First-principles data

| compound | space group | method | result |
|---|---|---|---|
| MgInCu4 | F-43m | PET-OMat-S (machine-learned potential) | E_f -0.12 eV per atom |
| Ag6Ga3Zn2 | R-3m, rhombohedral | r2SCAN | number of electrons in occupied 4d states per Ag atom 9.8; occupied Ag 4d band center relative to the Fermi level -5.21 eV; number of electrons in occupied 3d states per Zn atom 10; occupied Zn 3d band center relative to the Fermi level -7.76 eV; number of electrons in occupied 4s states per Ga atom 1.3; occupied Ga 4s band center relative to the Fermi level -5.99 eV |